Calculated properties

With r2SCAN+rVV10, we obtain for amorphous titanium silicon lanthanum oxide (Ti0.63Si0.24La0.13O1.935) (remark: a learned potential made the glass) a Cahill minimum lattice thermal conductivity at 300 K of 1.0 W m⁻¹ K⁻¹, a high-temperature limit of the Cahill-Pohl minimum thermal conductivity of 1.2 W m⁻¹ K⁻¹, a speed of sound (longitudinal) of 5.55 km s⁻¹ and a shear sound velocity of 3.02 km s⁻¹.
Calculations on a-Si26.5Al13.6O32.9N27 with r2SCAN+rVV10 (remark: a learned potential made the glass) yield a Cahill minimum lattice thermal conductivity at 300 K of 1.4 W m⁻¹ K⁻¹, a high-temperature limit of the Cahill-Pohl minimum thermal conductivity of 2.0 W m⁻¹ K⁻¹, a speed of sound (longitudinal) of 8.47 km s⁻¹ and a shear sound velocity of 4.83 km s⁻¹.
With r2SCAN+rVV10, we obtain for a-Se-Ge (33 at.% Ge, balance Se) (remark: a learned potential made the glass; its conductivities tend to be high) a Cahill minimum lattice thermal conductivity at 300 K of 0.26 W m⁻¹ K⁻¹, a high-temperature limit of the Cahill-Pohl minimum thermal conductivity of 0.26 W m⁻¹ K⁻¹, a speed of sound (longitudinal) of 2.23 km s⁻¹ and a shear sound velocity of 1.20 km s⁻¹.
Calculations on a-Te-Se-Ge (23 at.% Se and 22 at.% Ge, balance Te) with r2SCAN+rVV10 (remark: a learned potential made the glass; its conductivities tend to be high) yield a Cahill minimum lattice thermal conductivity at 300 K of 0.24 W m⁻¹ K⁻¹, a high-temperature limit of the Cahill-Pohl minimum thermal conductivity of 0.24 W m⁻¹ K⁻¹, a speed of sound (longitudinal) of 2.17 km s⁻¹ and a shear sound velocity of 1.15 km s⁻¹.
With r2SCAN+rVV10, we obtain for amorphous Si45Al42Hf13 oxide (remark: a learned potential made the glass) a Cahill minimum lattice thermal conductivity at 300 K of 1.1 W m⁻¹ K⁻¹, a high-temperature limit of the Cahill-Pohl minimum thermal conductivity of 1.3 W m⁻¹ K⁻¹, a speed of sound (longitudinal) of 5.78 km s⁻¹ and a shear sound velocity of 3.32 km s⁻¹.
Calculations on amorphous Ge18P7Te75 with r2SCAN+rVV10 (remark: a learned potential made the glass; its conductivities tend to be high) yield a Cahill minimum lattice thermal conductivity at 300 K of 0.24 W m⁻¹ K⁻¹, a high-temperature limit of the Cahill-Pohl minimum thermal conductivity of 0.24 W m⁻¹ K⁻¹, a speed of sound (longitudinal) of 2.22 km s⁻¹ and a shear sound velocity of 1.20 km s⁻¹.
Calculations on amorphous tantalum zirconium oxide (Ta0.57Zr0.43O2.285) with r2SCAN+rVV10 (remark: a learned potential made the glass) yield a Cahill minimum lattice thermal conductivity at 300 K of 0.90 W m⁻¹ K⁻¹, a high-temperature limit of the Cahill-Pohl minimum thermal conductivity of 0.99 W m⁻¹ K⁻¹, a speed of sound (longitudinal) of 4.70 km s⁻¹ and a shear sound velocity of 2.54 km s⁻¹.